Simulation summary

Calculations on tetragonal Mn₂OCl₂ (space group I4/mmm) with r²SCAN+U yield a cell volume V of 197.9 Å³ and a number of formula units Z of 2.
With r²SCAN, we obtain for NaFeS2 (space group I-42d) a cell volume V of 1132 Å³ and a number of formula units Z of 12.
Calculations on monoclinic Ag₄S₅O (space group C2) with r²SCAN yield a cell volume V of 390.1 Å³ and a number of formula units Z of 2.
With r²SCAN+rVV10, we obtain for monoclinic B₇Se₃ (space group C2/m) a cell volume V (40 atoms) of 563.6 Å³.
With r²SCAN, we obtain for cubic AuLi₂Cl (space group Fm-3m) a cell volume V of 289.7 Å³, a number of formula units Z of 4 and a volume per atom of 18.11 Å³.
Calculations on triclinic Al₅Y₈Sr₈Ba₈Si₃O₃₇N₃ (space group P1) with r²SCAN yield a cell volume V (72 atoms) of 1018 Å³.
With GGA-PBEsol, we obtain for monoclinic Ag₄SrBa₃P₂As₂ (space group Cm) a cell volume V of 605.8 Å³ and a number of formula units Z of 2.
With OFR2, we obtain for tetragonal AgCu₂Zn (space group P4/mmm) a cell volume V of 52.96 Å³, a number of formula units Z of 1 and a volume per atom of 13.24 Å³.
Calculations on CsK3S2 (space group Fmmm) with HSE06 yield a cell volume V of 1783 Å³, a number of atoms in the cell of 48 and a volume per atom of 37.14 Å³.
With PET-MAD-S 1.6 (machine-learned potential), we obtain for trigonal Ga₂In₄P₃Sb₃ (space group P3m1) a cell volume V of 338.9 Å³ and a number of formula units Z of 1.
With RPBE, we obtain for Zn3SSeTe (space group P3m1) a cell volume V of 151.0 Å³ and a number of formula units Z of 1.
Calculations on rhombohedral BiBaSbB₂O₇ (space group R3) with MACE-MPA-0+D3(BJ) (machine-learned potential) yield a cell volume V (hexagonal axes, Z = 3) of 515.3 Å³.
With GGA-PBEsol, we obtain for tetragonal Zr₂Hf₂O (space group P4/mmm) a cell volume V of 89.55 Å³ and a number of formula units Z of 1.
With r²SCAN, we obtain for rhombohedral RuCo₃Y₂ (space group R-3m) a cell volume V (hexagonal axes) of 292.5 Å³, a number of atoms in the cell of 18 and a volume per atom of 16.25 Å³.
With SevenNet-l3i5 (machine-learned potential), we obtain for cubic VC a cell volume V (Z = 4) of 72.06 Å³ and a volume per atom of 9.008 Å³.
Calculations on orthorhombic GaPdNb (space group Fmm2) with r²SCAN+D3(BJ) yield a cell volume V (12 atoms) of 183.0 Å³.
With HSE06, we obtain for hexagonal W₅N₆ (space group P6₃/mcm) a cell volume V of 228.6 Å³ and a number of formula units Z of 2.
With GGA-PBEsol, we obtain for cubic Al₃Cr₃C (space group Fd-3m) a cell volume V of 1287 Å³, a number of atoms in the cell of 112 and a volume per atom of 11.49 Å³.
With MACE-MPA-0 (machine-learned potential), we obtain for Cu5NiSn2 (space group Pmm2) a cell volume V of 112.9 Å³ and a number of atoms in the cell of 8.
Calculations on tetragonal Al₄Ni₂CoTi (space group P4/mmm) with PET-OMat-S (machine-learned potential) yield a cell volume V of 104.2 Å³ and a number of atoms in the cell of 8.
With PET-OMat-S (machine-learned potential), we obtain for CoPdSi2 (space group P21/m) a cell volume V (8 atoms) of 107.3 Å³.
With r²SCAN, we obtain for MnCo4Pd (space group P3m1) (remark: doubtful) a cell volume V of 72.97 Å³, a number of atoms in the cell of 6 and a volume per atom of 12.16 Å³.
With GGA-PBEsol, we obtain for rhombohedral MgGeAs₂ (space group R-3m) a cell volume V (hexagonal axes) of 236.7 Å³ and a number of atoms in the cell of 12.
Calculations on rhombohedral Ba₄Te₃ (space group R-3m) with r²SCAN+rVV10 yield a cell volume V (hexagonal axes) of 1013 Å³ and a number of formula units Z of 3.